compound, space group, functional, remark, result
Ge3MnO24P6Sr2, "P-1, triclinic", r2SCANh, -, unit cell volume (72 atoms) 861.8 Å³
Br2Cr, "Cmc2_1, orthorhombic", rVV10, not the ground state, volume of the conventional unit cell (Z = 4) 324.9 Å³
NaSbZn, "F-43m, cubic", r2SCAN, -, unit cell volume 296.0 Å³; number of atoms in the cell 12
LiO2Sc, "I4_1/amd, tetragonal", rev-vdW-DF2, -, cell volume V (Z = 4) 162.6 Å³
AuCoCu2In8, "I4/mmm, tetragonal", PET-OMat-S (machine-learned potential), -, conventional cell volume (Z = 2) 525.4 Å³
AgAu3Hg4S4, P-1, PBEsol, -, unit cell volume 283.4 Å³; number of formula units Z 1
N2ThZn, "Pmmn, orthorhombic", rVV10+SOC, -, volume of the conventional unit cell (8 atoms) 127.3 Å³; volume per atom 15.92 Å³
Ba2CsLaO4, "Cmmm, orthorhombic", r2SCAN, -, unit cell volume 337.3 Å³; number of atoms in the cell 16; volume per atom 21.08 Å³